We ran PET-OMat-S+D3(BJ) (machine-learned potential) on HfTeHBr (space group R3m) and found that its unit cell volume (hexagonal axes) is 240.3 Å³ and its number of atoms in the cell is 12.

We ran GGA-PBEsol on double perovskite Ba2MgWO6 and found that its unit cell volume (40 atoms) is 526.1 Å³.

When the lanthanum aluminum indium carbide La6AlInC2 (space group Fm-3m) is calculated with GGA-PBEsol, the unit cell volume is 1092 Å³ and the number of formula units Z is 4.

We ran GGA-PBE on the lanthanum bismuth scandium oxide LaBiSc2O6 (space group I-42m) and found that its unit cell volume (Z = 2) is 267.1 Å³.

We ran GGA-PBEsol on Mg4YCu2 intermetallic (space group R-3m) and found that its unit cell volume (hexagonal axes, 21 atoms) is 404.0 Å³.

We ran LDA on the calcium silver indium selenide Ca2AgInSe4 (space group I-42m) and found that its unit cell volume (Z = 2) is 475.6 Å³.

We ran LDA on the gold silver antimonide AuAg2Sb3 (space group Amm2) and found that its unit cell volume (Z = 2) is 261.4 Å³.

We ran rVV10 on SnMo3S5Te3 (space group P3m1) and found that its unit cell volume (Z = 1) is 276.1 Å³ and its volume per atom is 23.00 Å³.